{"formula": "PdPt3Zn4", "sg": "I4/mmm", "xc": "r²SCAN", "resistivity–mean free path product along the worst axis [×10⁻¹⁶ Ω m²]": 15.5}
{"formula": "Mg3Bi", "sg": "I4/mmm", "xc": "r²SCAN", "resistivity–mean free path product along the worst axis [×10⁻¹⁶ Ω m²]": 12.8}
{"formula": "Hf2BiAs", "sg": "R3m", "xc": "r²SCAN", "resistivity–mean free path product along the worst axis [×10⁻¹⁶ Ω m²]": 287}
{"formula": "AgSe", "sg": "Cmcm", "xc": "r2SCAN+rVV10", "resistivity–mean free path product along the worst axis [×10⁻¹⁶ Ω m²]": 165}
{"formula": "Dy12Mn5C15", "sg": "P-62m", "xc": "r²SCAN", "resistivity–mean free path product along the worst axis [×10⁻¹⁶ Ω m²]": 67.6, "spin polarization of the current [%]": -28}
{"formula": "Ni2PtZn2", "sg": "C2/m", "xc": "r²SCAN", "resistivity–mean free path product along the worst axis [×10⁻¹⁶ Ω m²]": 10.7}
{"formula": "Hf2RuIn", "sg": "P4/mmm", "xc": "r²SCAN", "resistivity–mean free path product along the worst axis [×10⁻¹⁶ Ω m²]": 15.8}
{"formula": "LaCo2P2", "sg": "P4/nmm", "xc": "r²SCAN", "resistivity–mean free path product along the worst axis [×10⁻¹⁶ Ω m²]": 45.8, "spin polarization of the current [%]": 25}
{"formula": "YMg2Pd9", "sg": "R-3m", "xc": "r²SCAN", "resistivity–mean free path product along the worst axis [×10⁻¹⁶ Ω m²]": 17.1}
{"formula": "La6Ir3Te", "sg": "P21/m", "xc": "r²SCAN", "resistivity–mean free path product along the worst axis [×10⁻¹⁶ Ω m²]": 63.7}
{"formula": "Li2Si", "sg": "R-3m", "xc": "r²SCAN", "resistivity–mean free path product along the worst axis [×10⁻¹⁶ Ω m²]": 65.8}
{"formula": "BaCu4Se4", "sg": "I4/m", "xc": "r²SCAN", "resistivity–mean free path product along the worst axis [×10⁻¹⁶ Ω m²]": 30.6}
{"formula": "Mg2Cu3", "sg": "Cmce", "xc": "r²SCAN", "resistivity–mean free path product along the worst axis [×10⁻¹⁶ Ω m²]": 13.1}
{"formula": "SrHf3N4", "sg": "P63/mmc", "xc": "r²SCAN", "resistivity–mean free path product along the worst axis [×10⁻¹⁶ Ω m²]": 24.5}
{"formula": "Sr3In8Al3", "sg": "Immm", "xc": "r²SCAN", "resistivity–mean free path product along the worst axis [×10⁻¹⁶ Ω m²]": 28.0}
{"formula": "SrCa7Mn7TiO21", "sg": "P1", "xc": "r2SCAN+U", "resistivity–mean free path product along the worst axis [×10⁻¹⁶ Ω m²]": 108, "spin polarization of the current [%]": 100}